Sc2Ti2O5S2 (No. 139) by r2SCAN meta-GGA => gap slope with pressure -6.0 meV/GPa, calculated gap slope with log volume 0.93 eV, calculated least direct gap slope with log volume 0.93 eV, hydrostatic bulk modulus 156 GPa
AgPdO2 (No. 10) by r2SCAN meta-GGA => gap slope with pressure -15.2 meV/GPa, calculated gap slope with log volume 2.00 eV, calculated least direct gap slope with log volume 0.72 eV, hydrostatic bulk modulus 132 GPa
Rb2SnCl6 (Fm-3m) by r2SCAN+rVV10 => gap slope with pressure -86.4 meV/GPa, calculated gap slope with log volume 1.58 eV, calculated least direct gap slope with log volume 1.58 eV, hydrostatic bulk modulus 18.2 GPa
Bi4O5Br2 (No. 4) by r2SCAN meta-GGA => gap slope with pressure -25.9 meV/GPa, calculated gap slope with log volume 0.90 eV, calculated least direct gap slope with log volume 0.00 eV, hydrostatic bulk modulus 34.8 GPa
Ta4Co5As5 (I-4) by r2SCAN meta-GGA => gap slope with pressure 5.0 meV/GPa, calculated gap slope with log volume -0.88 eV, calculated least direct gap slope with log volume -0.99 eV, hydrostatic bulk modulus 176 GPa
stannite-type CuZn2GaSe4 by r2SCAN meta-GGA => gap slope with pressure 71.7 meV/GPa, calculated gap slope with log volume -4.83 eV, calculated least direct gap slope with log volume -4.83 eV, hydrostatic bulk modulus 67.4 GPa
NiMnO2F2 (No. 13) by r2SCAN+U => gap slope with pressure 12.4 meV/GPa, calculated gap slope with log volume -1.89 eV, calculated least direct gap slope with log volume -2.32 eV, log moment slope with log volume 0.24, hydrostatic bulk modulus 153 GPa
Bi7Ta3O18 (P1) by r2SCAN meta-GGA => gap slope with pressure -12.5 meV/GPa, calculated gap slope with log volume 0.85 eV, hydrostatic bulk modulus 67.9 GPa
B2 caesium fluoride by r2SCAN meta-GGA => gap slope with pressure 25.7 meV/GPa, calculated gap slope with log volume -0.81 eV, calculated least direct gap slope with log volume -0.81 eV, hydrostatic bulk modulus 31.4 GPa [experiment: CsF (Fm-3m): bulk modulus = 25 GPa]
CaCu3Ge4O12 (Im-3) by r2SCAN meta-GGA => gap slope with pressure 6.1 meV/GPa, calculated gap slope with log volume -1.43 eV, calculated least direct gap slope with log volume -2.64 eV, log moment slope with log volume 0.03, hydrostatic bulk modulus 235 GPa
LiZrIrSn (No. 216) by r2SCAN meta-GGA => gap slope with pressure 3.3 meV/GPa, calculated gap slope with log volume -0.49 eV, calculated least direct gap slope with log volume -1.44 eV, hydrostatic bulk modulus 150 GPa
CaAlTaO5 (C2/c) by r2SCAN meta-GGA => gap slope with pressure 11.2 meV/GPa, calculated gap slope with log volume -1.26 eV, calculated least direct gap slope with log volume -0.66 eV, hydrostatic bulk modulus 112 GPa
AgNiP4O12 (C2/c) by r2SCAN+U => gap slope with pressure -7.3 meV/GPa, calculated gap slope with log volume 0.39 eV, calculated least direct gap slope with log volume 0.54 eV, log moment slope with log volume -0.03, hydrostatic bulk modulus 52.9 GPa
LaVS3 (No. 62) by r2SCAN meta-GGA => gap slope with pressure 8.7 meV/GPa, calculated gap slope with log volume -0.78 eV, calculated least direct gap slope with log volume -0.80 eV, log moment slope with log volume 0.33, hydrostatic bulk modulus 90.0 GPa
Mg(VO)2(PO4)2 (No. 12) by r2SCAN+U => gap slope with pressure -4.3 meV/GPa, calculated gap slope with log volume 0.48 eV, calculated least direct gap slope with log volume 0.74 eV, log moment slope with log volume 0.29, hydrostatic bulk modulus 112 GPa
GeAsTe (No. 52) by r2SCAN+rVV10 => gap slope with pressure -281 meV/GPa, calculated gap slope with log volume 4.55 eV, calculated least direct gap slope with log volume 6.02 eV, hydrostatic bulk modulus 16.2 GPa
YInTeSe (R3m) by r2SCAN+rVV10 => gap slope with pressure -208 meV/GPa, calculated gap slope with log volume 6.65 eV, calculated least direct gap slope with log volume 4.35 eV, hydrostatic bulk modulus 32.0 GPa
K2PtH6 (Fm-3m) by r2SCAN meta-GGA => gap slope with pressure -52.1 meV/GPa, calculated gap slope with log volume 0.95 eV, calculated least direct gap slope with log volume 0.91 eV, hydrostatic bulk modulus 18.3 GPa
BeO (P63/m) by r2SCAN meta-GGA => gap slope with pressure 30.7 meV/GPa, calculated gap slope with log volume -5.53 eV, calculated least direct gap slope with log volume -6.18 eV, hydrostatic bulk modulus 180 GPa [experiment: BeO (P63mc): bulk modulus = 214 GPa (ultrasonics)]
BaZrN2 (P4/nmm) by r2SCAN meta-GGA => gap slope with pressure -12.6 meV/GPa, calculated gap slope with log volume 1.33 eV, calculated least direct gap slope with log volume 1.32 eV, hydrostatic bulk modulus 106 GPa
CaMgSe2 (No. 166) by r2SCAN meta-GGA => gap slope with pressure -40.9 meV/GPa, calculated gap slope with log volume 2.39 eV, calculated least direct gap slope with log volume -5.69 eV, hydrostatic bulk modulus 58.5 GPa
C4H2KN3O (No. 14) by r2SCAN+rVV10 => gap slope with pressure -45.1 meV/GPa, calculated gap slope with log volume 0.89 eV, calculated least direct gap slope with log volume 0.85 eV, hydrostatic bulk modulus 19.6 GPa
Pb(SCN)2 (C2/c) by r2SCAN+rVV10 => gap slope with pressure -52.4 meV/GPa, calculated gap slope with log volume 1.58 eV, calculated least direct gap slope with log volume 0.77 eV, hydrostatic bulk modulus 30.1 GPa
C14H18Cl2N6O6Pd (No. 2) by r2SCAN+rVV10 => gap slope with pressure -87.3 meV/GPa, calculated gap slope with log volume 1.15 eV, calculated least direct gap slope with log volume 1.21 eV, hydrostatic bulk modulus 13.2 GPa